When Hf4Zr2VSb2 [Amm2] is calculated with PBEsol+DMFT, the linear specific heat coefficient γ is 17.199 mJ/(mol K²). We ran PBEsol+DMFT on Zr3Ti3Ge2As [P-62m] and found that its linear specific heat coefficient γ is 8.685 mJ/(mol K²). We ran PBEsol+DMFT on CoNiW2P4 [P-3m1] ([0001], [1-100] shear strain component = +4.5%) and found that its linear specific heat coefficient γ is 7.360 mJ/(mol K²). We ran PBEsol+DMFT on Nb2Ga [I4/mmm] and found that its linear specific heat coefficient γ is 8.757 mJ/(mol K²). We ran PBEsol+DMFT on Ta7Co [Pm-3] ((001) plane strained biaxially by +1.5%) and found that its linear specific heat coefficient γ is 21.656 mJ/(mol K²). We ran PBEsol+DMFT on Co8Si(110) surface [I4/mmm] (slab thickness = 5.2 Å) and found that its linear specific heat coefficient γ is 266.67 mJ/(mol K²). When A15 Cr3Pt [Pm-3n] is calculated with PBEsol+DMFT, the linear specific heat coefficient γ is 22.604 mJ/(mol K²). We ran PBEsol+DMFT on ScRuSn5 [P4/mmm] and found that its linear specific heat coefficient γ is 8.897 mJ/(mol K²). When Zr4Ti2BSb2 [Amm2] is calculated with PBEsol+DMFT, the linear specific heat coefficient γ is 7.569 mJ/(mol K²). We ran PBEsol+DMFT on the (110) surface of Ir2CoPt [P4mm] (3.8 Å film) and found that its linear specific heat coefficient γ is 49.32 mJ/(mol K²). When NbRu4Co3 [Cmm2] (at 1.5 GPa) is calculated with PBEsol+DMFT, the linear specific heat coefficient γ is 30.112 mJ/(mol K²). We ran PBEsol+DMFT on CoNi4 [I4/m] and found that its linear specific heat coefficient γ is 127.70 mJ/(mol K²).